Simulation summary

r2SCAN+rVV10 predicts that RhBi3 (Im-3) has a field gradient Vzz (Rh) of -0.68 ×10²¹ V/m², a field gradient's asymmetry (Rh) of 0.00, a field gradient Vzz (Bi) of -35.2 ×10²¹ V/m², a field gradient's asymmetry (Bi) of 0.65, a quadrupole coupling size (Bi) of 359 MHz and a highest NQR line (Bi) of 57.7 MHz.

r2SCAN+U predicts that FeHfF₆ (Immm, orthorhombic) has a field gradient Vzz (Fe) of 21.0 ×10²¹ V/m², a field gradient's asymmetry (Fe) of 0.05, a field gradient Vzz (Hf) of -3.33 ×10²¹ V/m², a field gradient's asymmetry (Hf) of 0.01, a quadrupole coupling size (Hf) of 271 MHz and a highest NQR line (Hf) of 58.1 MHz.

r2SCAN predicts that K3CaIr2O9 (P63/mmc) has a field gradient Vzz (Ca) of 0.53 ×10²¹ V/m², a field gradient's asymmetry (Ca) of 0.00, a quadrupole coupling size (Ca) of 0.526 MHz and a highest NQR line (Ca) of 0.113 MHz.

r2SCAN gives Sc2NbMn5B2 (P4/mbm) a field gradient Vzz (Sc) of 0.14 ×10²¹ V/m², a field gradient's asymmetry (Sc) of 1, a quadrupole coupling size (Sc) of 0.755 MHz, a highest NQR line (Sc) of 0.144 MHz, a field gradient Vzz (Nb) of -0.74 ×10²¹ V/m² and a field gradient's asymmetry (Nb) of 0.00.